First-principles data

Within r²SCAN, the (11$\bar{2}$3) face of rhombohedral V$_{3}$Mo$_{3}$Si$_{2}$ [No. 155] is found to have a surface energy γ of 2.97 J/m^2.